Compound	Space group	Case	Theory	Remark	Result
cubic intermetallic MgScNi₄	F-43m	neutral Sc on the Ni site (ScNi), supercell size: 24 atoms	revTPSS	-	DOS within ~0.4 eV of EF 0.713 states/eV per atom
rhombohedral GePb₆C₆Sn	R3m	-	LAK	-	DOS within ~0.4 eV of EF 0.249 states/eV per atom
trigonal VSeS	P3m1	SL with (m, n) = (3, 3)	rev-vdW-DF2	-	DOS within ~0.4 eV of EF 0.634 states/eV per atom; DOS spin polarization near EF 5.00 %; maximum site-projected spin moment 0.543 Bohr magnetons
monoclinic strontium scandium zirconium oxide Sr₂ScZrO₆	P2₁/c	neutral Sr on the Sc site (SrSc), supercell size: 40 atoms	r²SCAN	-	DOS within ~0.4 eV of EF 0.837 states/eV per atom
tetragonal calcium silicide CaSi₂	I4₁/amd	Hf substitutional on Ca (HfCa), substituted fraction x = 1/10	PBEsol	-	DOS within ~0.4 eV of EF 0.300 states/eV per atom
orthorhombic intermetallic MnFe₄Pt₃Pd₄	Pmmm	+3% shear deformation between [100] and [010]	PBEsol	not the ground state	DOS within ~0.4 eV of EF 0.922 states/eV per atom; DOS spin polarization near EF -39.52 %; maximum site-projected spin moment 3.591 Bohr magnetons; E_strain 5.087 meV per atom; τ 3.873 GPa
monoclinic intermetallic Sc₃Au₂Zn₄	C2/m	-	BLYP	-	DOS within ~0.4 eV of EF 0.641 states/eV per atom
Sc2CuGa2	C2/m	-	HSEsol	-	DOS within ~0.4 eV of EF 0.430 states/eV per atom